With r2SCAN, we obtain for an a-SiO<sub>2</sub>/mostly crystalline HfO<sub>2</sub> interface with a 75/25 Ti/Li mixed-oxide layer (remark: a learned potential made the glass) a threshold voltage shift ΔV<sub>th</sub> of -0.454 V, an increase in stack thickness of 2.073 angstrom and an energy relative to the crystalline oxide, normalised per cation of -0.044 eV.
With r2SCAN, we obtain for a stack with a mixed oxide of barium (50%) and beryllium (50%) between amorphous SiO<sub>2</sub> and amorphous HfO<sub>2</sub> (remark: a learned potential made the glass) a threshold voltage shift ΔV<sub>th</sub> of -0.829 V, an increase in stack thickness of 2.07 angstrom and an energy relative to the crystalline oxide, normalised per cation of -0.768 eV.